Computed values

DFT (r2SCAN) predicts that Ir<sub>7</sub>Mg<sub>4</sub>P<sub>6</sub> in Im-3m has an elastic constant (C11) of 314 GPa, an elastic constant (C12) of 137 GPa and an elastic constant (C44) of 88.7 GPa. DFT (r2SCAN) gives La2Ag3Ga4Al in P-4m2 an elastic constant (C11) of 137 GPa, an elastic constant (C12) of 39.2 GPa, an elastic constant (C13) of 69.2 GPa, an elastic constant (C33) of 118 GPa, an elastic constant (C44) of 44.7 GPa and an elastic constant (C66) of 33.2 GPa. r2SCAN+U predicts that CrVAsO6 in P42nm has an elastic constant (C11) of 338 GPa, an elastic constant (C12) of 207 GPa, an elastic constant (C13) of 170 GPa, an elastic constant (C33) of 488 GPa, an elastic constant (C44) of 148 GPa and an elastic constant (C66) of 249 GPa. DFT (r2SCAN) gives NiPTa in Pnma an elastic constant (C44) of 117 GPa, an elastic constant (C55) of 108 GPa and an elastic constant (C66) of 128 GPa. r2SCAN+U gives CrCuF<sub>6</sub> in R-3 an elastic constant (C15) of -1.5 GPa. r2SCAN+rVV10 gives Hf<sub>3</sub>S<sub>8</sub>Sr<sub>2</sub> in C2/m an elastic constant (C44) of 29.7 GPa, an elastic constant (C55) of 29.1 GPa, an elastic constant (C66) of 7.8 GPa, an elastic constant (C15) of -0.1 GPa, an elastic constant (C25) of 4.1 GPa and an elastic constant (C35) of -2.2 GPa. r2SCAN+rVV10 predicts that F<sub>3</sub>OV in P2<sub>1</sub>/c has an elastic constant (C44) of 16.3 GPa, an elastic constant (C55) of 14.4 GPa, an elastic constant (C66) of 25.7 GPa, an elastic constant (C15) of 2.0 GPa, an elastic constant (C25) of 2.9 GPa and an elastic constant (C35) of 2.5 GPa. r2SCAN+U gives B<sub>2</sub>MnO<sub>6</sub>Sr<sub>2</sub> in C2/m an elastic constant (C11) of 215 GPa, an elastic constant (C12) of 74.2 GPa, an elastic constant (C13) of 60.5 GPa, an elastic constant (C22) of 256 GPa, an elastic constant (C23) of 57.6 GPa and an elastic constant (C33) of 141 GPa. DFT (r2SCAN) gives C<sub>2</sub>Ca in Immm an elastic constant (C44) of 16.4 GPa, an elastic constant (C55) of 26.8 GPa and an elastic constant (C66) of 2.9 GPa. r2SCAN+U gives TlFeMo2O8 in Pnma an elastic constant (C44) of 9.0 GPa, an elastic constant (C55) of 29.0 GPa and an elastic constant (C66) of 31.7 GPa. DFT (r2SCAN) gives Ga<sub>4</sub>Mg<sub>3</sub>Pd<sub>2</sub> in C2/m an elastic constant (C46) of -13.9 GPa. DFT (r2SCAN) gives Al<sub>3</sub>CuMn<sub>2</sub> in Cmmm an elastic constant (C44) of 108 GPa, an elastic constant (C55) of 113 GPa and an elastic constant (C66) of 94.8 GPa. DFT (r2SCAN) predicts that Ca<sub>4</sub>O<sub>5</sub>Zn in I4 has an elastic constant (C11) of 218 GPa, an elastic constant (C12) of 92.1 GPa, an elastic constant (C13) of 62.9 GPa, an elastic constant (C33) of 188 GPa, an elastic constant (C44) of 73.7 GPa and an elastic constant (C66) of 69.1 GPa. DFT (r2SCAN) gives Al<sub>4</sub>Ir<sub>3</sub> in R-3m an elastic constant (C11) of 345 GPa, an elastic constant (C12) of 137 GPa, an elastic constant (C13) of 132 GPa, an elastic constant (C33) of 317 GPa, an elastic constant (C44) of 70.7 GPa and an elastic constant (C14) of 0.4 GPa. DFT (r2SCAN) predicts that CaO<sub>3</sub>Se in P2<sub>1</sub> has an elastic constant (C44) of 18.6 GPa, an elastic constant (C55) of 13.9 GPa, an elastic constant (C66) of 14.8 GPa, an elastic constant (C15) of -0.7 GPa, an elastic constant (C25) of 4.8 GPa and an elastic constant (C35) of -10.3 GPa. DFT (r2SCAN) predicts that CuV3(PO4)6 in R3 has an elastic constant (C15) of 1.2 GPa. DFT (r2SCAN) predicts that Hf<sub>2</sub>Mn<sub>3</sub>Ni in R-3m has an elastic constant (C11) of 241 GPa, an elastic constant (C12) of 50.1 GPa, an elastic constant (C13) of 49.2 GPa, an elastic constant (C33) of 242 GPa, an elastic constant (C44) of 89.8 GPa and an elastic constant (C14) of 14.5 GPa. DFT (r2SCAN) predicts that Ag<sub>10</sub>O<sub>13</sub>Si<sub>4</sub> in P-1 has an elastic constant (C45) of 1.2 GPa, an elastic constant (C46) of 2.1 GPa and an elastic constant (C56) of 4.0 GPa. DFT (r2SCAN) predicts that O<sub>6</sub>ScSr<sub>2</sub>Zr in P2<sub>1</sub>/c has an elastic constant (C11) of 224 GPa, an elastic constant (C12) of 113 GPa, an elastic constant (C13) of 87.3 GPa, an elastic constant (C22) of 218 GPa, an elastic constant (C23) of 84.2 GPa and an elastic constant (C33) of 245 GPa. DFT (r2SCAN) gives AgBi<sub>6</sub>O<sub>20</sub>P<sub>4</sub> in P-1 an elastic constant (C24) of 0.0 GPa, an elastic constant (C25) of 1.2 GPa, an elastic constant (C26) of 0.6 GPa, an elastic constant (C34) of 4.5 GPa, an elastic constant (C35) of -1.0 GPa and an elastic constant (C36) of 7.8 GPa. r2SCAN+rVV10 gives K<sub>3</sub>Os(SO<sub>2</sub>)(CN)<sub>4</sub>·H<sub>2</sub>O in P-1 an elastic constant (C45) of -1.3 GPa, an elastic constant (C46) of 1.2 GPa and an elastic constant (C56) of 1.8 GPa. DFT (r2SCAN) gives Sr5PtAu in P21/m an elastic constant (C44) of 16.3 GPa, an elastic constant (C55) of 14.2 GPa, an elastic constant (C66) of 11.0 GPa, an elastic constant (C15) of -2.9 GPa, an elastic constant (C25) of -3.7 GPa and an elastic constant (C35) of -2.6 GPa. DFT (r2SCAN) predicts that Ba<sub>3</sub>PdZn in P2<sub>1</sub>/m has an elastic constant (C46) of 2.3 GPa. DFT (r2SCAN) gives Ag<sub>2</sub>GeS<sub>2</sub>Se in Cmc2<sub>1</sub> an elastic constant (C11) of 68.4 GPa, an elastic constant (C12) of 47.0 GPa, an elastic constant (C13) of 40.9 GPa, an elastic constant (C22) of 75.5 GPa, an elastic constant (C23) of 45.1 GPa and an elastic constant (C33) of 82.9 GPa.